Calculated properties

With r2SCAN+rVV10, we obtain for WTe3O9 (space group P6_3) a magnetic moment of 0.00 μB/formula unit.
Calculations on Fe2V4Zr3 (space group P-1) with DFT (PBEsol) (remark: the magnetic order is undecided) yield a magnetic moment of 0.38 μB/formula unit.